Formula, Symmetry, Case, Functional, Cleavage energy [J/m2]
WTeSe, Pm, "nanosheet, 3L", PBE+D3(BJ), 0.60